First-principles data

formula & symmetry & functional & phonon frequency with the largest IR intensity [cm-1] & integrated intensity of the strongest infrared band [km/mol per formula unit] & ΣI_IR/V (all modes) [km/mol per Å³] & strongest IR peak intensity normalized to the sum of all IR intensities [%] & frequency of the highest optical mode at q = 0 neglecting LO–TO splitting [cm-1] \\
\hline
LiTlO₂ & I4₁/amd & DFT-r2SCAN & 420 & 1072 & 62.99 & 36 & 455 \\